Computed values

Task: estimate the DFT (r2SCAN) result for TlPb₂BrF₄ (No. 123).
Answer: electron effective mass 0.46 m_e